Formula  Space group  System  Functional  Remark  Result
layered LiCoO2  R-3m  -  r2SCAN+rVV10  -  maximum phonon frequency at Γ with the non-analytical term correction 693 cm⁻¹
monoclinic Dy<sub>5</sub>Si<sub>2</sub>BO<sub>13</sub>  P2<sub>1</sub>/m  -  HSE  4f levels left out  theoretical electronic band gap 6.41 eV
InGa<sub>2</sub>TeSe<sub>2</sub>  -  two-dimensional crystal, uniaxial ΔL/L<sub>0</sub> = +1% along the in-plane direction orthogonal to a shortest lattice vector  PET-OMAD-S (machine-learned potential)  -  E(ε) − E(0) 0.557 meV per atom; uniaxial stress (tension positive) 0.525 N/m
Ca2ZnSbAs  P21/m  at 300 K  r2SCAN+rVV10  -  cubic force at classical thermal amplitudes (% of harmonic) 21; percent 4-phonon contribution to τ⁻¹ of heat-carrying phonons 8; percentage of κ<sub>lat</sub> carried by phonon coherences 6